PBEsol run on Li3AgC2O6 [P1] (remark: doubtful: the cell and its end members may not have kept one structure) finished: E_mix (ref. Ag₂CO₃ and Li₂CO₃, both P21/m) = 14.70 meV/atom